DFT-LDA run on Hf4GaSi [I422] finished: D(E) averaged from about 0.4 eV below to about 0.4 eV above E_F = 0.831 states/eV per atom
DFT-LDA run on MnN [I4/mmm], +1% biaxial strain in the (001) plane finished: D(E) averaged from about 0.4 eV below to about 0.4 eV above E_F = 0.736 states/eV per atom, highest spin moment of any atom = 2.415 μB, MCA energy (positive for easy-axis anisotropy) = 0.036 meV atom⁻¹, MAE per unit volume (positive for easy-axis anisotropy) = 0.712 MJ/m³, orbital magnetic moment of the most magnetic element = -0.001 μB, ΔE vs. the undeformed cell = 2.434 meV atom⁻¹; vs measured: unstrained MnN (θ, tetragonally distorted rocksalt, I4/mmm): ordered moment = 3.3 μB (for Mn, 298 K, neutron powder diffraction)
r²SCAN+rVV10 run on Cr2NbMoN4 [P3m1], neutral interstitial nitrogen, 32-atom cell (remark: doubtful: the cells may be in different spin or electronic states, so their differences needn't come from the stated change) finished: D(E) averaged from about 0.4 eV below to about 0.4 eV above E_F = 0.380 states/eV per atom, net magnetic moment of the simulation cell (spin only) = 8.45 μB
LAK run on Al3NPSb [Cm] finished: D(E) averaged from about 0.4 eV below to about 0.4 eV above E_F = 0.101 states/eV per atom
DFT (PBEsol) run on AlB2-type NbB2 [P6/mmm] finished: D(E) averaged from about 0.4 eV below to about 0.4 eV above E_F = 0.336 states/eV per atom, ħω_p (directional average) = 8.534 eV, basal-plane Drude plasma energy ħω_p = 8.431 eV, Drude plasma energy ħω_p along the c axis = 8.736 eV, ρ × λ (directional average) = 6.002 10⁻¹⁶ Ω m², basal-plane ρλ = 6.047 10⁻¹⁶ Ω m²
DFT (PBEsol) run on Co3PtPdNi7 [Pmmm] finished: D(E) averaged from about 0.4 eV below to about 0.4 eV above E_F = 1.398 states/eV per atom, spin polarisation in the vicinity of the Fermi level = -69.94 %, highest spin moment of any atom = 1.729 μB
DFT (r2SCAN) run on Sr2Mg5Si3 [Cmm2] finished: D(E) averaged from about 0.4 eV below to about 0.4 eV above E_F = 0.245 states/eV per atom
DFT-LDA run on MnCu3Al6 [P3m1], substitutional mercury impurity at the aluminum site (site 3 of 6), 1 in 24 finished: D(E) averaged from about 0.4 eV below to about 0.4 eV above E_F = 0.388 states/eV per atom, spin polarisation in the vicinity of the Fermi level = -35.03 %, highest spin moment of any atom = 1.280 μB
optB88-vdW run on Cu3Sn [P63/mmc], substitutional hafnium impurity at the copper site, 1 in 18 finished: D(E) averaged from about 0.4 eV below to about 0.4 eV above E_F = 0.289 states/eV per atom
HSEsol+SOC run on La8Sb3As2S3 [C2/m], +0.5% uniaxial strain along [001] finished: D(E) averaged from about 0.4 eV below to about 0.4 eV above E_F = 0.306 states/eV per atom
HSEsol run on Mn3Co2PtNi2 [Fmm2], -1.2% biaxial strain in the (001) plane (remark: doubtful: the run may have ended in a false, metastable or unconverged electronic or spin state) finished: D(E) averaged from about 0.4 eV below to about 0.4 eV above E_F = 0.312 states/eV per atom, highest spin moment of any atom = 3.947 μB
hybrid DFT (HSE06) run on Nb2WReTe8 [Pmm2] finished: D(E) averaged from about 0.4 eV below to about 0.4 eV above E_F = 0.379 states/eV per atom
hybrid DFT (HSE06) run on Ga6N2PAs3 [P1], neutral O interstitial, 24-atom cell finished: D(E) averaged from about 0.4 eV below to about 0.4 eV above E_F = 0.029 states/eV per atom
hybrid DFT (HSE06) run on RbPd2F5 [Imma] (remark: doubtful: the run may have ended in a false, metastable or unconverged electronic or spin state) finished: D(E) averaged from about 0.4 eV below to about 0.4 eV above E_F = 0.245 states/eV per atom
MS0 run on Rh2NiAl3 [P4/mmm], neutral Al vacancy (8-fold site), 24-atom cell finished: D(E) averaged from about 0.4 eV below to about 0.4 eV above E_F = 0.301 states/eV per atom
r²SCAN-L run on HfZrCS [P-3m1], neutral missing sulfur atom, 32-atom cell finished: D(E) averaged from about 0.4 eV below to about 0.4 eV above E_F = 0.272 states/eV per atom